Computed values

At the DFT-HSE06 level, Lu₂BiOF₇ in No. 8 shows a net magnetic moment of 0.00 μB/formula unit.